BaMnFe3O7 (C2); the RPA on the spins' coupling (on r²SCAN+U's orbitals); FM stabilisation energy in the random-phase approximation (RPA): -251 meV per magnetic atom